Computed values

Q: What does PBEsol give for CrS in P63/mmc (remark: not the ground state)?
A: The net magnetic moment is 2.34 μB per formula unit.

Q: What does r²SCAN+rVV10 give for Mg2Cr2S5 in P-6m2?
A: The net magnetic moment is 0.00 μB per formula unit.

Q: What does r²SCAN+U give for CaLaFe2O6 in Pmn21?
A: The net magnetic moment is 9.0 μB per formula unit.

Q: What does r2SCAN give for Cu3NiPd2O6 in I4122?
A: The net magnetic moment is 0.00 μB per formula unit.

Task: estimate the r2SCAN result for MnFeGe in P-3m1.
Answer: net magnetic moment 1.67 μB per formula unit

Q: What does LDA give for Hf2Cu3Ga in R-3m?
A: The net magnetic moment is 0.00 μB per formula unit.

Task: estimate the r2SCAN result for RbNaMn2P2 in P4/nmm.
Answer: net magnetic moment 0.00 μB per formula unit

Task: estimate the r2SCAN result for Li24CoNb7O28 in P1.
Answer: net magnetic moment 0.00 μB per formula unit

Task: estimate the rev-vdW-DF2 result for Sm2Ga2Te in R-3m (remark: 4f moments left out).
Answer: net magnetic moment 0.00 μB per formula unit

Q: What does r2SCAN give for SrTaO3F in Cmc21?
A: The net magnetic moment is 0.00 μB per formula unit.

Q: What does WC give for WCo2Si in Fm-3m (remark: another spin order may be lower)?
A: The net magnetic moment is 0.93 μB per formula unit.

Q: What does r²SCAN+rVV10 give for BeCN2 in Cmc21?
A: The net magnetic moment is 0.00 μB per formula unit.

Task: estimate the r2SCAN result for Mg3Al2O6 in C2/m.
Answer: net magnetic moment 0.00 μB per formula unit

Q: What does r2SCAN give for Y2NiGe2 in C2/m (remark: the magnetic order is undecided)?
A: The net magnetic moment is 0.61 μB per formula unit.

Q: What does r²SCAN+rVV10 give for Pd2GaTe in Pmmn?
A: The net magnetic moment is 0.00 μB per formula unit.

Q: What does LDA give for Heusler TiCo2Sn?
A: The net magnetic moment is 1.55 μB per formula unit.

Q: What does HSE06 give for Ta2Mo5Co in Pmmm (remark: another spin order may be lower)?
A: The net magnetic moment is 1.84 μB per formula unit.

Task: estimate the HSE06 result for ScAlO3 perovskite.
Answer: net magnetic moment 0.00 μB per formula unit

Task: estimate the PBE result for CrV4N5 in P-6m2.
Answer: net magnetic moment 0.00 μB per formula unit

Task: estimate the r2SCAN result for Ca2MnAsO6 in Cc.
Answer: net magnetic moment 0.00 μB per formula unit

Q: What does r2SCAN give for CuAl4Sb3Te2 in I-4m2?
A: The net magnetic moment is 0.00 μB per formula unit.

Q: What does r2SCAN give for NiNbO4 in C2/m (remark: the magnetic order is undecided)?
A: The net magnetic moment is 1.00 μB per formula unit.

Q: What does AM05 give for V2Co3Al in P4/mmm (remark: another spin order may be lower)?
A: The net magnetic moment is 3.80 μB per formula unit.

Task: estimate the PBEsol result for Mn3Co13 in Cmm2 (remark: doubtful; another spin order may be lower).
Answer: net magnetic moment 12.48 μB per formula unit

Q: What does LDA give for Ru3CoPtNi in P4mm (remark: another spin order may be lower)?
A: The net magnetic moment is 0.94 μB per formula unit.

Task: estimate the PBE+U result for CsCoTiO4 in Cm.
Answer: net magnetic moment 0.00 μB per formula unit

Task: estimate the r2SCAN result for Ru16AuSi15 in Fm-3m.
Answer: net magnetic moment 0.00 μB per formula unit

Q: What does PBE give for Y4NiCd in F-43m?
A: The net magnetic moment is 0.00 μB per formula unit.

Q: What does r2SCAN give for BaZnS2 in Pnma?
A: The net magnetic moment is 0.00 μB per formula unit.

Q: What does r2SCAN give for stibnite (Sb2S3) in Pnma?
A: The net magnetic moment is 0.00 μB per formula unit.

Q: What does PBEsol give for TaV2S5Se in P3m1 (remark: another spin order may be lower)?
A: The net magnetic moment is 1.74 μB per formula unit.

Q: What does r²SCAN+rVV10 give for Bi2MnTe4 in R-3m?
A: The net magnetic moment is 0.00 μB per formula unit.